| formula | space group | theory | r²SCAN bandgap excluding SOC [eV] |
|---|---|---|---|
| orthorhombic BaAl4O7 | Pmn21 | r2SCAN meta-GGA | 5.08 |
| monoclinic KLiInCl3 | P21/m | r2SCAN meta-GGA | 3.41 |
| monoclinic Na2ZrSiO5 | P21/c | r2SCAN meta-GGA | 4.71 |
| KNaHfO3 | C2/c | r2SCAN meta-GGA | 4.32 |
| monoclinic Ce2MgN2Se2 | C2/m | r2SCAN meta-GGA | 0.86 |
| tetragonal LaYV2O8 | I-4m2 | r2SCAN meta-GGA | 3.39 |
| monoclinic C4H5N2O3P | P21/c | r2SCAN meta-GGA | 2.98 |
| triclinic C15H10ClNO4S | P-1 | r2SCAN meta-GGA | 1.95 |